Computed values

Q: What does DFT (r2SCAN) give for Ti<sub>2</sub>NbGa in Cmcm?
A: The cell volume V (16 atoms) is 261.9 Å³.

Q: What does r2SCAN+rVV10 give for ScZr in Pmma?
A: The cell volume V (4 atoms) is 94.36 Å³.

Q: What does rSCAN give for Li<sub>2</sub>CdSiSe<sub>4</sub> in I-42m?
A: The cell volume V (Z = 2) is 382.6 Å³.

Q: What does DFT (r2SCAN) give for Sc<sub>2</sub>AsS in P4/nmm?
A: The cell volume V (Z = 2) is 153.1 Å³.

Q: What does DFT (r2SCAN) give for Y4Si2O7S3 in I41/amd?
A: The cell volume V (Z = 8) is 1859 Å³ and the volume per atom is 14.52 Å³.

Task: estimate the PET-MAD-S 1.6 (machine-learned potential) result for AlIn5PAs5 in Pm.
Answer: cell volume V (12 atoms) 323.4 Å³

Q: What does PET-OMAD-S (machine-learned potential) give for Cu2IBr in P-4m2?
A: The cell volume V is 96.30 Å³, the number of formula units Z is 1 and the volume per atom is 24.08 Å³.

Task: estimate the DFT (PBE) result for ZrMoCN in P-3m1.
Answer: cell volume V (Z = 2) 93.12 Å³

Task: estimate the DFT (PBE) result for YIn2N3 in Cmcm.
Answer: cell volume V 381.7 Å³ and number of formula units Z 4

Task: estimate the revPBE result for 1:2 ordered perovskite barium magnesium tantalate.
Answer: cell volume V 214.7 Å³ and number of formula units Z 1

Q: What does MEAM (force field) give for hcp palladium?
A: The cell volume V (2 atoms) is 29.46 Å³ and the volume per atom is 14.73 Å³.

Task: estimate the DFT (r2SCAN) result for ZrRuNiSi<sub>2</sub> in I-4m2.
Answer: cell volume V 144.6 Å³ and number of formula units Z 2

Task: estimate the DFT (PBEsol) result for Sn<sub>2</sub>GeSi in Pmm2.
Answer: cell volume V 110.4 Å³, number of atoms in the cell 4 and volume per atom 27.61 Å³

Task: estimate the DFT (r2SCAN) result for U3Co4Ge7 in I4/mmm.
Answer: cell volume V (28 atoms) 469.3 Å³

Task: estimate the DFT (r2SCAN) result for HfZr<sub>3</sub>C<sub>2</sub>N<sub>2</sub> in Pmmm.
Answer: cell volume V (8 atoms) 99.35 Å³

Q: What does r2SCAN+rVV10 give for TaHS<sub>2</sub> in R3m?
A: The cell volume V (hexagonal axes) is 181.9 Å³, the number of atoms in the cell is 12 and the volume per atom is 15.16 Å³.

Q: What does DFT (r2SCAN) give for HfMoN<sub>2</sub> in P3m1?
A: The cell volume V is 131.2 Å³ and the number of atoms in the cell is 12.

Task: estimate the DFT (PBEsol) result for In<sub>4</sub>GaP<sub>3</sub>Sb<sub>2</sub> in Cm.
Answer: cell volume V 550.6 Å³ and number of formula units Z 2

Task: estimate the r2SCAN+rVV10 result for Li2PdGe in F-43m.
Answer: cell volume V (Z = 4) 216.2 Å³ and volume per atom 13.51 Å³

Q: What does optB88-vdW give for spinel Sn3N4 in Fd-3m?
A: The cell volume V is 759.4 Å³ and the number of atoms in the cell is 56.

Task: estimate the DFT (LDA) result for CaSc<sub>2</sub>SnO<sub>6</sub> in R3.
Answer: cell volume V (hexagonal axes) 357.6 Å³ and number of atoms in the cell 30

Q: What does DFT (PBE) give for Zr<sub>3</sub>GeO<sub>8</sub> in Amm2?
A: The cell volume V is 273.3 Å³ and the number of atoms in the cell is 24.

Task: estimate the vdW-DF3-opt2 result for 1T-titanium diselenide.
Answer: cell volume V 64.15 Å³ and number of formula units Z 1

Task: estimate the MACE-MPA-0 (machine-learned potential) result for TaNb<sub>6</sub>Ag in Pm-3.
Answer: cell volume V (Z = 1) 146.1 Å³